Q: What does PBE+D3 give for aragonite (CaCO₃)?
A: The formation energy from the elements is -2.32 eV per atom.
In the lab, CaCO3 (Pnma) shows a formation enthalpy of -1207.1 kJ/mol (aragonite, 298 K).

Task: estimate the DFT-PBEsol result for Na₂Li₂SrP₂ (sodium lithium strontium phosphide) in R3̄m, No. 166.
Answer: formation energy from the elements -0.69 eV per atom

Task: estimate the rSCAN result for CsNaSn2Cl6 in R3 (remark: doubtful: it includes the strain energy of another functional's geometry).
Answer: formation energy from the elements -1.53 eV per atom

Task: estimate the DFT-r2SCAN result for the Nb-Ni-Zn compound NbNi₄Zn₃ in R3̄m, No. 166.
Answer: formation energy from the elements -0.21 eV per atom

Q: What does DFT-r2SCAN give for YSc(AsO₄)₂ in I4̄m2, No. 119?
A: The formation energy from the elements is -2.53 eV per atom.

Q: What does DFT-r2SCAN give for the Cu-Zn-In compound Cu₅ZnIn₂ in P4/mmm, No. 123?
A: The formation energy from the elements is 0.01 eV per atom.

Task: estimate the DFT-r2SCAN result for EuCoGeN in P4/nmm.
Answer: formation energy from the elements -0.69 eV per atom

Q: What does DFT-r2SCAN give for Sc2MoRh5B2 in P4/mbm?
A: The formation energy from the elements is -0.68 eV per atom.

Task: estimate the DFT-HSE06 result for LaZrNi₂Ge₂ (lanthanum zirconium nickel germanide) in P3̄m1, No. 164.
Answer: formation energy from the elements -0.86 eV per atom

Q: What does r2SCAN+rVV10 give for Cs₂Rb₂KSb₂As₂ in C2/m, No. 12?
A: The formation energy from the elements is -0.59 eV per atom.

Q: What does DFT-r2SCAN give for V2Pd8Au in C2/m?
A: The formation energy from the elements is -0.22 eV per atom.

Q: What does DFT-HSE06 give for K4BeAs2 in R-3m?
A: The formation energy from the elements is -0.47 eV per atom.